DFT results

| Crystal | Symmetry | System | Theory | Remark | Result |
|---|---|---|---|---|---|
| BaGd2NiO5 | Immm | - | DFT-HSE06 | - | largest unsigned sphere-projected magnetic moment among gadolinium sites 6.87 Bohr magnetons; largest unsigned sphere-projected magnetic moment among nickel sites 1.63 Bohr magnetons |
| CuAuSi2 | P2/m | - | DFT-r2SCAN | - | absorption cross section per particle volume (C$_{abs}$/V) for a small sphere immersed in water, 400 to 700 nm 12 μm²/μm³; absorption cross section per particle volume (C$_{abs}$/V) for a small sphere immersed in water, 700 to 1350 nm 6.6 μm²/μm³ |
| Li2SrCdCl6 | C2/c | - | r²SCAN+rVV10 shifted to the HSE06 gap | - | direct optical absorption onset E$_{onset}$ at 1 μm⁻¹ 5.61 eV; theoretical absorption onset energy minus bandgap 0.06 eV; direct optical absorption onset E$_{onset}$ at 10 μm⁻¹ 6.28 eV; coefficient of direct absorption for 589 nm light 0.00 per μm; ideal solar cell efficiency for a 0.5 μm thick absorber with direct absorption only 0.0 % |
| AgCdCuSe$_4$Si | I$\bar{4}$, tetragonal | hole-type charge carriers | r²SCAN + spin-orbit coupling | The undoped crystal's own electrons and holes change the coefficient by 10 μV/K or more up to 10¹⁸ per cm³ at 600 K and up to 10¹⁹ at 900 K, and the second set's often at heavier doping and lower temperature too. Those values, of which some even have their sign reversed, hang on the gap, and on giving electrons and holes the same relaxation time. r2SCAN usually makes a gap too narrow. HSE06 gives these bands a gap of 1.32 eV | absolute Seebeck coefficient S(T = 600 K) at doping level N = 1e+18 cm⁻³ 671 μV K⁻¹; absolute Seebeck coefficient S(T = 600 K) at doping level N = 1e+19 cm⁻³ 502 μV K⁻¹; absolute Seebeck coefficient S(T = 600 K) at doping level N = 1e+20 cm⁻³ 313 μV K⁻¹; absolute Seebeck coefficient S(T = 600 K) at doping level N = 1e+21 cm⁻³ 156 μV K⁻¹ |
| AlGaIr$_4$Ni$_2$ | P4/mmm, tetragonal | - | DFT (LDA) | doubtful; without LO-TO splitting | maximum zone-center phonon frequency (no LO-TO splitting) 350 1/cm |
| Ag2CdSiTe3Se | Cm | - | HSE06 + spin-orbit coupling | - | conductivity-to-relaxation-time ratio (undoped, most conductive direction, 600 K) 0.00019 ×10¹⁸ per Ω m s; conductivity-to-relaxation-time ratio (undoped, most conductive direction, 900 K) 0.011 ×10¹⁸ per Ω m s; second-largest principal value of intrinsic σ/τ at 600 K 0.00014 ×10¹⁸ per Ω m s; second-largest principal value of intrinsic σ/τ at 900 K 0.0077 ×10¹⁸ per Ω m s; undoped electrical conductivity normalised by relaxation time τ (third principal axis, 600 K) 0.00013 ×10¹⁸ per Ω m s; undoped electrical conductivity normalised by relaxation time τ (third principal axis, 900 K) 0.0074 ×10¹⁸ per Ω m s |
| AlBaCu$_2$ | R$\bar{3}$m, rhombohedral | - | DFT-HSE06 | - | lowest optical phonon frequency at Γ (imaginary shown as negative) 53.40 1/cm |
| F$_4$MoO$_2$Tl$_2$ | Ama2, orthorhombic | - | DFT-r2SCAN | - | electron mass parallel to the c-axis 7.2 m0; electron effective mass along b 8.6 m0; electron effective mass along [100] 8.6 m0 |
| C$_8$H$_{24}$Br$_3$N$_4$O$_4$Pd | C2, monoclinic | - | r²SCAN+rVV10 | - | formation enthalpy -0.42 eV per atom |
| Mg$_{11}$NiSr | C2/m, monoclinic | - | DFT-r2SCAN | - | Ni quadrupolar coupling constant C$_Q$ (absolute value) 3.77 MHz; highest-frequency Ni NQR line 1.91 MHz |
| BaCmAgPo$_3$ | Cmcm, orthorhombic | - | r²SCAN+rVV10 | - | V/N 34.8 A^3/atom |
| AsGaOSr | P6$_3$mc, hexagonal | - | r²SCAN + spin-orbit coupling | - | undoped electrical conductivity over relaxation time at 900 K 0.00018 ×10¹⁸ per Ω m s |
| Ac$_2$Co$_3$O$_9$ | I23, cubic | - | DFT-r2SCAN | - | largest local moment 0.73 Bohr magnetons; μ$_{0M}$ 0.20 T |
| Cd4Te3Se | Pmm2 | Te vacancy, site 1c at 0.5 0 0.26 | DD-RSH-CAM | further charges may be stable | trap level E$_t$ − E$_v$ (2+/0) 1.13 eV; trap depth E$_c$ − E$_t$ (2+/0) 0.65 eV |
| Cu$_2$GeS$_2$Se$_2$Zn | Fmm2, orthorhombic | - | DFT-r2SCAN | - | V$_{zz}$ at the Cu nucleus 2.40 ×10²¹ V/m²; η of the EFG at Cu 0.26; Cu quadrupolar coupling constant C$_Q$ (absolute value) 12.8 MHz; highest-frequency Cu NQR line 6.45 MHz; V$_{zz}$ at the Zn nucleus 1.84 ×10²¹ V/m²; η of the EFG at Zn 0.45 |
| monoclinic Pd$_5$B$_2$(100)/tetragonal Ga$_2$AsP(100) [zincblende (110)] contact | - | - | r²SCAN+rVV10 with HSE06 band edges | this method failed a lab check: a barrier's change between two metals on one substrate | n-type SBH 1.14 eV; p-type SBH 0.62 eV |
| orthorhombic perovskite BTO | - | tantalum-on-titanium substitution, at the chemical potential limit most favorable to the defect | r²SCAN with HSE06 band edges | further charges may be stable; By its imaginary polar vibration the perfect crystal would distort at 0 K, and these numbers are for the undistorted form | formation energy (E$_F$ = E$_g$/2) -1.40 eV |
| AlBaIn$_3$ | I4mm, tetragonal | - | PET-OMAD-S (machine-learned potential) | - | lowest optical phonon frequency at Γ (imaginary shown as negative) 29.73 1/cm |
| FeNi$_{12}$Pd$_3$ | P4/mmm, tetragonal | - | MACE-MPA-0 (machine-learned potential) | - | bulk elastic modulus 197 GPa |
| AcAlCa | P6$_3$/mmc, hexagonal | (10$\bar{1}$3) slab | DFT-r2SCAN | perhaps lowered by a distortion | surface energy γ 0.88 J m-2 |
| ZrB$_{12}$ on top of BAs(001) | - | - | DFT-r2SCAN | - | interfacial energy σ 1.84 J m-2 |
| cesium gadolinium sulfate | P$\bar{3}$, trigonal | - | DFT-HSE06 | - | theoretical min. direct gap 7.39 eV |
| CuO$_4$V | Imma, orthorhombic | hole-type charge carriers | HSE06 + spin-orbit coupling | - | absolute Seebeck coefficient S(T = 600 K) at doping level N = 1e+18 cm⁻³ 707 μV K⁻¹; absolute Seebeck coefficient S(T = 600 K) at doping level N = 1e+19 cm⁻³ 509 μV K⁻¹; absolute Seebeck coefficient S(T = 600 K) at doping level N = 1e+20 cm⁻³ 314 μV K⁻¹; absolute Seebeck coefficient S(T = 600 K) at doping level N = 1e+21 cm⁻³ 143 μV K⁻¹ |
| La$_{10}$Sb$_3$Te$_3$ | P$\bar{6}$2m, hexagonal | - | r²SCAN+rVV10 | - | mean atoms-in-molecules (AIM) charge on La 1.00 e; mean atoms-in-molecules (AIM) charge on Sb -1.76 e; mean atoms-in-molecules (AIM) charge on Te -1.50 e |